DFT results

formula, theory, unit-cell volume [Å³], number of atoms in the cell, volume per atom [Å³]
pyrite-type GeN₂, r²SCAN, 102.7, 12, 8.559